Simulation summary

Q: What does r2SCAN meta-GGA give for ThYP₂ in R3̄m?
A: The smallest principal value of ħω_p is 4.53 eV, the solar absorption efficiency of a flat surface is 57 %, the localised surface plasmon Q factor (−ε_1/ε_2) for 633 nm light is 0.00, the power reflection coefficient at 633 nm is 25 %, the daylight transmittance at a film thickness of 10 nm is 55 % and the polarised reflectance contrast ΔR at 633 nm is 3 points.

Q: What does r2SCAN+U+rVV10 give for AuFeRb₂Cl₆ in C2/m?
A: The volumetric mass density is 4.04 g/cm3.

Task: estimate the r2SCAN+rVV10 result for Li₂SiF₆ in Immm.
Answer: lowest zone-centre optical mode frequency -48 cm-1 and frequency of the highest optical mode at the Γ point (LO–TO splitting included) 876 cm-1

Q: What does HSEsol give for Mg₂SeS in R3̄m?
A: The calculated E_g is 2.9 eV.

Q: What does rev-vdW-DF2 give for AuBiS₂ in C2/m?
A: The E_form is -0.2 eV/atom.

Q: What does PET-OMAD-S (machine-learned potential) give for Sn₂Ni₂ZrHf in P4̄m2?
A: The atomic volume is 19 Å3/atom.

Q: What does an independent-particle absorption spectrum (r2SCAN, shifted to HSE06's gap) give for NaSbBr2F2 in P-1 (gap: HSE06, wavelength: 589, thickness: 500)?
A: The calculated absorption onset offset E_onset − E_g is 0.12 eV, the 589 nm refractive index is 2.04 and the Δn(589 nm) is 0.510.

Q: What does DFT (PBE) give for Heusler InAg₂Dy?
A: The volumetric mass density is 9.55 g/cm3, the decomposition energy (negative if stable) is -38 meV/atom and the N(E_F) is 0.36 per eV per atom.

Task: estimate the r2SCAN meta-GGA result for cubic perovskite CaCsF₃ in Pm3̄m.
Answer: cell length a 4.526 Å, volumetric mass density 4.119 g/cm3 and average nearest-neighbour interatomic distance 2.450 Å
In the lab, it shows a = 4.552 Å (perovskite).

Q: What does HSE06+D3 give for ZnCu₂SiTe₄ in I4̄2m?
A: The calculated minimum direct band gap is 1.31 eV, the volumetric mass density is 5.95 g/cm3 and the decomposition energy (negative if stable) is -6 meV/atom.
As measured, it has a band gap of 1.47 eV (stannite, 300 K, direct) and a density of 5.77 g/cm³ (stannite, 300 K, X-ray).

Task: estimate the r2SCAN+U result for distorted trirutile Ta₂CrO₆.
Answer: calculated E_g 0.4 eV

Task: estimate the HSE06 hybrid DFT result for BeZnS₂ in I4̄2d.
Answer: calculated E_g 4.1 eV

Q: What does r2SCAN+rVV10 give for RhCo₂Se₄ in Imma?
A: The E_form is -0.4 eV/atom.

Q: What does r2SCAN meta-GGA give for TaTe4 in P4/mcc?
A: The volumetric mass density is 7.58 g/cm3, the decomposition energy (negative if stable) is 18 meV/atom, the cohesive energy is 3.68 eV/atom and the N(E_F) is 0.274 per eV per atom.

Q: What does DFT (PBE) give for MgCdZn2S4 in P3m1 (-1.5% uniaxial strain along [11-20])?
A: The cell length a is 3.974 Å, the c lattice constant is 13.10 Å, the volumetric mass density is 3.707 g/cm3, the average nearest-neighbour interatomic distance is 2.392 Å, the shortest center-to-vertex distance in the Zn coordination polyhedron is 2.344 Å and the longest Zn–neighbour distance in the first coordination sphere is 2.409 Å.

Q: What does r2SCAN+rVV10 give for Be₂CO₃Br₂ in P321?
A: The magnetic moment is 0.0 μ_B/atom.